Calculated properties

[r2SCAN meta-GGA] Mn3Al2Ge (#65), (131) facet (remark: on (131), next to Al and Mn): ΔE‡_diss(N2*, r²SCAN) = 1.48 eV, activation barrier Ea for dissociative adsorption of N2(g) calculated with the r2SCAN functional = 1.31 eV, r2SCAN dissociative adsorption energy of N2 (adjacent fragments) = -0.65 eV, transition-state energy ETS for dissociative adsorption of N2 (r²SCAN) = 1.312 eV